DFT results

vdW-DF2 run on pentaniobium trisilicide [I4/mcm, #140] finished: unit cell volume (32 atoms) = 545.9 Å³, volume per atom = 17.06 Å³
r²SCAN+SOC run on Pd5Zn2Cu [I4/mmm] finished: cell volume V (16 atoms) = 225.3 Å³, volume per atom = 14.08 Å³
DFT (LDA) run on Zr3PtS4Se2Te2 [P1, #1] finished: unit cell volume = 272.5 Å³, number of atoms in the cell = 12
DFT-PBE run on ZnTiPt2 [Fm-3m, #225] finished: volume of the conventional unit cell = 245.2 Å³, number of formula units Z = 4
DFT-PBEsol run on InGaO3 [R3c] finished: conventional cell volume (hexagonal axes, 30 atoms) = 331.8 Å³
PET-OMat-S (machine-learned potential) run on BaAgBi [P63/mmc, #194] finished: cell volume V (Z = 2) = 206.2 Å³
PET-OMat-S (machine-learned potential) run on Fe2Cu4PtNi [Amm2, #38] finished: unit cell volume (Z = 2) = 198.4 Å³
r²SCAN+rVV10 run on LaNiRuGe2 [I-4m2, #119] finished: unit cell volume = 178.8 Å³, number of atoms in the cell = 10, volume per atom = 17.88 Å³